Simulation summary

YMn2Al (space group Pmc21, No. 26) by r²SCAN → mean Bader basin volume (Y) 17.2 Å³, mean Bader basin volume (Mn) 17.8 Å³, mean Bader basin volume (Al) 23.9 Å³
USb2O6 (space group C2/m, No. 12), holes in the valence band by r2SCAN with spin–orbit coupling (remark: The undoped crystal's own electrons and holes change the coefficient by 10 μV/K or more up to 10¹⁸ per cm³ at 900 K, and the second set's often at heavier doping and lower temperature too. Those values hang on the gap, and on giving electrons and holes the same relaxation time. r2SCAN usually makes a gap too narrow. HSE06 gives these bands a gap of 2.43 eV) → Seebeck coefficient at 600 K (doping 1e+18 per cm³) 596 μV/K, Seebeck coefficient at 600 K (doping 1e+19 per cm³) 399 μV/K, Seebeck coefficient at 600 K (doping 1e+20 per cm³) 210 μV/K, Seebeck coefficient at 600 K (doping 1e+21 per cm³) 72 μV/K